First-principles data

With r2SCAN, we obtain for La₂ScIn (space group I4/mmm) an electrons per atom (filled shells, La 5d) of 2.5, a band centre from the Fermi level (filled shells, La 5d) of -1.22 eV, an electrons per atom (filled shells, La 4f) of 0.1, a band centre from the Fermi level (filled shells, La 4f) of -0.75 eV, an electrons per atom (filled shells, Sc 3d) of 1.5 and a band centre from the Fermi level (filled shells, Sc 3d) of -0.88 eV.
With r2SCAN, we obtain for Ca₂LuSbO₆ (space group R-3) an electrons per atom (filled shells, Lu 5d) of 1.3, a band centre from the valence band top (filled shells, Lu 5d) of -2.54 eV, an electrons per atom (filled shells, Lu 4f) of 14, a band centre from the valence band top (filled shells, Lu 4f) of -1.32 eV, an electrons per atom (filled shells, Sb 5s) of 0.7 and a band centre from the valence band top (filled shells, Sb 5s) of -7.38 eV.
With r²SCAN+rVV10, we obtain for SbSiTe3 (space group R-3) an electrons per atom (filled shells, Sb 5s) of 2.0, a band centre from the valence band top (filled shells, Sb 5s) of -8.98 eV, an electrons per atom (filled shells, Sb 5p) of 2.7, an electrons per atom (filled shells, Si 3p) of 2.6, an electrons per atom (filled shells, Te 5s) of 1.8 and a band centre from the valence band top (filled shells, Te 5s) of -11.36 eV.
With r2SCAN, we obtain for TaW2 (space group P-3m1) an electrons per atom (filled shells, Ta 5d) of 4.0, a band centre from the Fermi level (filled shells, Ta 5d) of -2.29 eV, an electrons per atom (filled shells, W 5d) of 4.9 and a band centre from the Fermi level (filled shells, W 5d) of -2.49 eV.
Calculations on Al2CrS4 (space group Fd-3m) with r2SCAN yield an electrons per atom (filled shells, Al 3p) of 1.7, an electrons per atom (filled shells, Cr 3d) of 4.7, a band centre from the Fermi level (filled shells, Cr 3d) of -1.78 eV, an electrons per atom (filled shells, S 3p) of 4.7 and a band centre from the Fermi level (filled shells, S 3p) of -3.83 eV.
With r²SCAN+rVV10, we obtain for Cs5K3I8 (space group R-3m) an electrons per atom (filled shells, Cs 5p) of 6.0, a band centre from the valence band top (filled shells, Cs 5p) of -6.89 eV, an electrons per atom (filled shells, K 3p) of 6.0, a band centre from the valence band top (filled shells, K 3p) of -12.33 eV, an electrons per atom (filled shells, I 5p) of 5.8 and a band centre from the valence band top (filled shells, I 5p) of -0.44 eV.
Calculations on C₁₈H₃₀CoN₈O₁₀ (space group P-1) with r²SCAN+rVV10 yield an electrons per atom (filled shells, Co 3d) of 7.2, a band centre from the valence band top (filled shells, Co 3d) of -1.66 eV, an electrons per atom (filled shells, C 2p) of 2.4, a band centre from the valence band top (filled shells, C 2p) of -5.93 eV, an electrons per atom (filled shells, O 2p) of 4.9 and a band centre from the valence band top (filled shells, O 2p) of -4.67 eV.
Calculations on La₅Cu₂Au₃Al₁₅ (space group I4mm) with r2SCAN yield an electrons per atom (filled shells, La 5d) of 2.3, a band centre from the Fermi level (filled shells, La 5d) of -2.14 eV, an electrons per atom (filled shells, La 4f) of 0.1, a band centre from the Fermi level (filled shells, La 4f) of -1.63 eV, an electrons per atom (filled shells, Cu 3d) of 9.7 and a band centre from the Fermi level (filled shells, Cu 3d) of -3.58 eV.